Simulation summary

PBE+D3 gives an isolated sheet of monoclinic BiSbTe3 [#10] (2 layers) (remark: doubtful) a cleavage energy Ecl of 0.35 J/m^2.
r2SCAN meta-GGA gives CdZnMnTe3 [Imm2] a mass per unit volume of 5.38 g/cm³, an energy relative to competing phases of 10 meV per atom and a cohesive energy per atom of 2.66 eV/atom.
r2SCAN meta-GGA gives hexagonal TiNb2N3 [#187] a softest optical mode frequency at q = 0 (negative if unstable) of 162.0 cm^-1, a ρab (phonon-limited, 300 K) of 43.41 micro-ohm cm, a λ of 0.473 and a conduction-electron mean free path at room temperature of 6.298 nm.
PET-OMat-S (machine-learned potential) gives tetragonal Ca2PbN2 [#139] a softest optical mode frequency at q = 0 (negative if unstable) of -52.13 cm^-1.